First-principles data

ordered Sn0.125Si0.375Ge0.5 in P3m1, #156 was studied in DFT-r2SCAN (remark: without LO-TO splitting), where its maximum zone-center phonon frequency (no LO-TO splitting) equals 455 cm-1.

the Hf/AlGaSb2(001) contact was studied in r2SCAN with HSE06 band edges (remark: this method failed a lab check: a barrier's change between two contacts on one III–V crystal; this method failed a lab check: a barrier's change between two nitrides or other such compounds on Si or Ge), where its electron barrier height equals 0.50 eV.

Cd3Sn3Bi2AsSb3 in Cm was studied in DFT-PBEsol, where its calculated band gap equals 0.00 eV.

CsAgCu2Cl4 in I222 was studied in r2SCAN+rVV10, where its modulus of the chlorine nuclear quadrupole coupling e²Qq/h equals 15.7 MHz and its highest NQR transition frequency for Cl equals 8.97 MHz.

BaAg2CuV2O8 in P-1 was studied in DFT-r2SCAN, where its 24 component of the elastic stiffness tensor in Voigt notation equals 17.1 GPa, its 25 component of the elastic stiffness tensor in Voigt notation equals 5.8 GPa, its 26 component of the elastic stiffness tensor in Voigt notation equals -4.0 GPa, its 34 component of the elastic stiffness tensor in Voigt notation equals 4.4 GPa, its 35 component of the elastic stiffness tensor in Voigt notation equals -0.5 GPa and its 36 component of the elastic stiffness tensor in Voigt notation equals 5.9 GPa.

Within DFT-PBEsol, CaHgGe in P63mc is found to have an E_form of -0.56 eV/atom.

GdK3Sb2O6 in P-3m1, #164 was studied in DFT-r2SCAN, where its calculated direct band gap equals 3.50 eV and its calculated fundamental gap including spin–orbit effects equals 3.07 eV.

HfBaH6 in P2/c, #13 was studied in r2SCAN shifted to the HSE06 gap, where its refractive index nb at 589 nm equals 2.19, its refractive index at 589 nm nearly normal to the bc plane equals 2.29 and its RI at 589 nm (5° from the c axis) equals 2.36.

Within DFT-r2SCAN, InPt2Ca2 in C2/c, #15 is found to have a 44 component of the elastic stiffness tensor in Voigt notation of 27.1 GPa, a 55 component of the elastic stiffness tensor in Voigt notation of 36.6 GPa, a 66 component of the elastic stiffness tensor in Voigt notation of 33.9 GPa, a 15 component of the elastic stiffness tensor in Voigt notation of -14.8 GPa, a 25 component of the elastic stiffness tensor in Voigt notation of 3.3 GPa and a 35 component of the elastic stiffness tensor in Voigt notation of -8.4 GPa.

Within DFT-r2SCAN, VSc2AsO8 in I-4m2, #119 is found to have a calculated band gap of 3.53 eV.

Within r2SCAN+rVV10, glassy Si0.6Al0.18Zr0.13Mg0.09O1.82 (remark: a learned potential made the glass) is found to have a volumetric mass density of 2.862 g/cm³, a tensile modulus of 86.445 GPa, an average cation coordination number of 4.371, an average distance between bonded atoms of 1.780 Å and a formation energy E_f of -3.067 eV/atom.

SrRhCuIn in R3m was studied in DFT-r2SCAN, where its Sr 4d contribution to N(EF) in states per eV per Sr atom equals 0.37, its Rh 4d contribution to N(EF) in states per eV per Rh atom equals 0.62, its Cu 3d contribution to N(EF) in states per eV per Cu atom equals 0.11, its In 5s contribution to N(EF) in states per eV per In atom equals 0.048 and its In 5p contribution to N(EF) in states per eV per In atom equals 0.66.

Nd2Be2SiO7 in P-421m (at 600 K) was studied in DFT-r2SCAN, where its heat-carrier mean free path (median) equals 33 nm, its κ-weighted median phonon speed equals 3.6 km/s and its median lifetime of heat-carrying phonons equals 8.2 ps.

Within DFT-r2SCAN, SnAu6CuSr2 in C2/m, #12 is found to have a density of states at the Fermi energy of 0.33 per eV per atom.

TiAl3 in P63/mmc was studied in DFT-r2SCAN, where its density of states at the Fermi energy equals 0.54 per eV per atom.

CdI2-type SnSe2 (temperature: 600, bands: hse06, doping: 19) was studied in Boltzmann transport with scattering in proportion to the density of states (r2SCAN's bands fitted to HSE06's, with spin-orbit coupling), where its Seebeck coefficient at 600 K and an electron concentration of 10¹⁹ cm⁻³ (scattering rate proportional to the DOS) equals -337 μV K⁻¹ and its S (p = 10¹⁹ cm⁻³, T = 600 K, 1/τ ∝ DOS) equals 441 μV K⁻¹.

La2RhPdB2N2 in P-4m2 was studied in DFT-r2SCAN, where its lattice constant a equals 3.869 Å, its c-axis lattice parameter equals 7.598 Å, its ρ_calc equals 7.837 g/cm³ and its average nearest-neighbor distance equals 1.908 Å.

Within G0W0+BSE, TaBiSr2O6 in Fm-3m, #225 is found to have a BSE refractive index at 589 nm of 2.359.

Within rVV10, an isolated sheet of Mo2WS5Te in Cm, #8 (2L) is found to have an energy of cleavage of 0.49 J m-2.

Within DFT-r2SCAN, Al2ZnRh4Y in P4/mmm, #123 is found to have a plasma frequency ωp of 3.82 eV, a r.m.s. Fermi speed of 6.70 ×10⁵ m/s, a product of resistivity and mean free path of 25.4 ×10⁻¹⁶ Ω m², an ωp,min of 3.76 eV, a maximum Drude plasma frequency of 3.95 eV and a product of resistivity and electron mean free path along the most favourable axis of 24.1 ×10⁻¹⁶ Ω m².

The (010) surface of Ni6Ba8N7 in C2/c, #15 (outermost layer 2 Ba, subsurface 2 N) was studied in DFT-r2SCAN, where its mean in-plane tensile surface stress equals 0.6 N/m.

Within DFT-r2SCAN, the (0001) surface of Ru3YB2 in P6/mmm, #191 (outermost layer half a plane of YB2, subsurface 3 Ru) is found to have a mean in-plane tensile surface stress of 0.6 N/m.

CsAs3O8 in C2/c, #15 was studied in DFT-r2SCAN, where its valence-band separation Ev1 − Ev2 equals 0.23 eV.

Within DFT-r2SCAN, Co4Fe in I4/m, #87 is found to have a ρ_calc of 8.70 g/cm³, an E_hull (compound itself excluded from the hull) of 7 meV per atom, an E_coh of 4.80 eV/atom and a total DOS at the Fermi energy of 0.73 per eV per atom.